[r2SCAN+rVV10] P6/mmm SrAg5(0001) on Fm-3m CaF2(111): closest atomic contact across the interface = 2.42 angstrom, interface dipole = 0.91 eV
[r2SCAN] Nb4SnGeB2 (space group P-6m2): C11 = 231 GPa, C12 = 140 GPa, C13 = 141 GPa, C33 = 267 GPa, C44 = 145 GPa
[r2SCAN] Sc₂ReB₆ (space group No. 55): N(E_F) including spin-orbit coupling = 0.20 per eV per atom
[r2SCAN + spin-orbit coupling] Cd₂OS (space group No. 36), electrons (remark: The undoped crystal's own electrons and holes change the coefficient by 10 μV/K or more up to 10¹⁸ per cm³ at 600 K and up to 10¹⁹ at 900 K, and the second set's often at heavier doping and lower temperature too. Those values hang on the gap, and on giving electrons and holes the same relaxation time. r2SCAN usually makes a gap too narrow. HSE06 gives these bands a gap of 1.06 eV): thermoelectric power at 600 K and a carrier density of 1e+18 cm⁻³ = -297 μV K⁻¹, thermoelectric power at 600 K and a carrier density of 1e+19 cm⁻³ = -147 μV K⁻¹, thermoelectric power at 600 K and a carrier density of 1e+20 cm⁻³ = -49 μV K⁻¹